First-principles data

Ga2Te2Se in Imm2
functional: r2SCAN+rVV10
hole mass (along a): 0.28 m_e
hole mass (along c): 0.95 m_e

Rb2(C6HO4Cl2)2(C6H2O4Cl2)·6H2O in P-1
functional: r2SCAN+rVV10
hole mass (at 19° from the normal to the ab plane): 1.7 m_e
hole mass (at 19° from [110]): 4.6 m_e

CsSnI3 (caesium tin iodide) in Pnma
functional: r2SCAN+rVV10
hole mass (along b): 0.092 m_e
hole mass (along c): 0.12 m_e
hole mass (along a): 0.13 m_e

Gd2W2O7 in I4_1/a
functional: r2SCAN+U
hole mass (in the ab plane): 1.5 m_e
hole mass (along c): 4.7 m_e

CuCd2InS4 in I-42m
functional: DFT-r2SCAN
hole mass (in the ab plane): 1.3 m_e
hole mass (along c): 1.2 m_e

BaAl2Si2O8 in P-3m1
functional: DFT-r2SCAN
hole mass (in the ab plane): 1.4 m_e
hole mass (along c): 22 m_e

K2Ag2NpTe4 in C2/m
functional: r2SCAN+rVV10
hole mass (along b): 0.34 m_e
hole mass (at 17° from a): 5.0 m_e
hole mass (at 17° from the normal to the ab plane): 12 m_e

Cs2Se5 in C2/m
functional: r2SCAN+rVV10
hole mass (at 3° from c): 0.49 m_e
hole mass (along b): 0.68 m_e
hole mass (at 3° from the normal to the bc plane): 1.2 m_e

TiP2O7 (titanium diphosphate) in P2_1/c
functional: DFT-r2SCAN
hole mass (along a): 2.3 m_e
hole mass (along b): 2.3 m_e
hole mass (normal to the ab plane): 14 m_e

MgSn2Br6 in C2/m
functional: r2SCAN+rVV10
hole mass (at 3° from a): 0.96 m_e
hole mass (along b): 1.0 m_e
hole mass (at 3° from the normal to the ab plane): 5.0 m_e

TlCuPS3 in P2_1/c
functional: DFT-r2SCAN
hole mass (at 6° from c): 3.8 m_e
hole mass (along b): 4.5 m_e
hole mass (at 6° from the normal to the bc plane): 8.0 m_e

chalcopyrite In0.5Ga0.5P
functional: DFT-r2SCAN
hole mass (in the ab plane): 0.46 m_e
hole mass (along c): 0.45 m_e

Hg4AsI5 in Cmce
functional: r2SCAN+rVV10
hole mass (along b): 0.95 m_e
hole mass (along a): 0.97 m_e
hole mass (along c): 2.8 m_e

C5H9GdN2O8 in C2221
functional: r2SCAN+rVV10
hole mass (along c): 4.5 m_e
hole mass (along b): 19 m_e
hole mass (along a): 27 m_e

Rb2ZrTe3 in P2_1/c
functional: r2SCAN+rVV10
hole mass (along c): 0.39 m_e
hole mass (along b): 2.8 m_e
hole mass (normal to the bc plane): 8.7 m_e

Sr3Co2NbO9 in C2
functional: r2SCAN+U
hole mass (at 12° from [10−1]): 0.44 m_e
hole mass (along b): 1.4 m_e
hole mass (at 7° from [101]): 4.3 m_e

Na2PtCl2F4 in C2/m
functional: DFT-r2SCAN
hole mass (at 25° from the normal to the ab plane): 0.85 m_e
hole mass (along b): 3.4 m_e

La2MgCrO6 in P-1
functional: r2SCAN+U
hole mass (at 7° from [011]): 5.1 m_e
hole mass (at 19° from [1−10]): 5.5 m_e
hole mass (at 22° from [11−1]): 9.9 m_e

VP4O12 in C2/m
functional: r2SCAN+U
hole mass (along c): 2.2 m_e

AgMg2Nb2O8 in P-1
functional: DFT-r2SCAN
hole mass (at 8° from the normal to the bc plane): 3.3 m_e
hole mass (at 5° from the normal to the ab plane): 11 m_e
hole mass (at 10° from b): 25 m_e

BaMgSnAs2 in Cmc2_1
functional: r2SCAN+rVV10
hole mass (along c): 0.48 m_e
hole mass (along b): 0.58 m_e
hole mass (along a): 0.79 m_e

V3SBr6Cl in Cm
functional: r2SCAN+U+rVV10
hole mass (at 21° from c): 4.2 m_e
hole mass (at 4° from [101]): 6.1 m_e
hole mass (along b): 11 m_e

BiCuS2 in Pnma
functional: r2SCAN+rVV10
hole mass (along a): 1.8 m_e
hole mass (along b): 2.1 m_e
hole mass (along c): 3.8 m_e

Rb2ZnPd2O6 in C2/m
functional: DFT-r2SCAN
hole mass (at 3° from the normal to the bc plane): 3.2 m_e
hole mass (along b): 3.7 m_e
hole mass (at 3° from c): 15 m_e